DFT results

rVV10 gives a 2D form of MnCr2O8 [P-3] (2-layer stack) a surface electron affinity of 7.37 eV.
DFT (r2SCAN) gives Cu2InAlSeS3 (10-1) [P1] (Cu termination above Se, from the bulk band edges) a surface electron affinity of 4.33 eV.